{"compound": "FrTaSiS5", "space_group": "P-1, No. 2", "method": "r²SCAN+rVV10", "field gradient Vzz (Si) [×10²¹ V/m²]": 2.30, "field gradient's asymmetry (Si)": 0.69}
{"compound": "CsZn4SbTe3O16", "space_group": "P-1", "method": "DFT (PBEsol)", "volume [Å³/atom]": 14}
{"compound": "C30H36Cl4Mn2N6", "space_group": "P-1, No. 2", "method": "r²SCAN+rVV10", "energy above hull [meV/atom]": 160, "cohesive energy [eV/atom]": 4.75, "density [g/cm³]": 1.55}
{"compound": "Na2Co5Mo4O16Cl4", "space_group": "P-1, No. 2", "method": "r²SCAN+U", "magnetisation [T]": 0.22}
{"compound": "Fe2Co5Ir", "space_group": "I4/mmm, No. 139", "method": "r2SCAN meta-GGA", "interband ε2 (3 eV)": 21, "interband ε2 (5 eV)": 5.4}
{"compound": "SrTi2F11", "space_group": "P-1, No. 2", "method": "HSE06 hybrid DFT", "sizes of the largest moments within atomic spheres (F) [μB]": 0.48}
{"compound": "AgHgF4", "space_group": "I4/mcm, No. 140", "method": "HSE06 hybrid DFT", "sizes of the largest moments within atomic spheres (Ag) [μB]": 0.62}
{"compound": "rhombohedral CaCO3(0001) with a cubic Nb(110) overlayer", "method": "r²SCAN+rVV10", "remark": "this method failed a lab check: work of separation", "work of separation [J/m²]": 1.41}
{"compound": "monoclinic LiErO2", "method": "r2SCAN meta-GGA", "remark": "without LO-TO splitting", "top optical phonon [cm-1]": 656}
{"compound": "AuGaS2", "space_group": "I-42d, No. 122", "method": "HSE06 hybrid DFT", "lowest optical phonon at the zone centre (negative if imaginary) [cm⁻¹]": -33.13}
{"compound": "CaSi(PO4)2", "space_group": "C2/m, No. 12", "method": "HSE06 hybrid DFT", "calculated least direct gap [eV]": 7.86, "calculated band gap with spin-orbit coupling [eV]": 7.55}
{"compound": "VPt3", "space_group": "Pm-3m, No. 221", "method": "r2SCAN meta-GGA", "mean linear thermal expansion (100 K) [ppm/K]": 6.5, "mean linear thermal expansion (200 K) [ppm/K]": 8.3, "mean linear thermal expansion (300 K) [ppm/K]": 8.8, "mean linear thermal expansion (400 K) [ppm/K]": 8.9, "mean linear thermal expansion (500 K) [ppm/K]": 9.0, "mean linear thermal expansion (700 K) [ppm/K]": 9.1}
{"compound": "Mg2MnF6", "space_group": "P4_2/mnm, No. 136", "method": "r²SCAN+U", "calculated least direct gap [eV]": 4.59}
{"compound": "Ag3ZnF7", "space_group": "Cm, No. 8", "method": "r2SCAN meta-GGA", "field gradient Vzz (Zn) [×10²¹ V/m²]": 3.55, "field gradient's asymmetry (Zn)": 0.10, "quadrupole coupling size (Zn) [MHz]": 10.5, "highest NQR line (Zn) [MHz]": 3.13}
{"compound": "a-Si39B45H16 (at.%, density 1.946 g/cm³)", "method": "r²SCAN+rVV10", "remark": "a learned potential made the glass", "harmonic heat capacity (500 K) [J/(g K)]": 1.20, "harmonic heat capacity (600 K) [J/(g K)]": 1.28}
{"compound": "NbSi", "space_group": "P2_12_12_1, No. 19", "method": "r2SCAN meta-GGA", "absorption of a small sphere in water (400 to 700 nm) [μm²/μm³]": 12, "absorption of a small sphere in water (700 to 1350 nm) [μm²/μm³]": 4.1}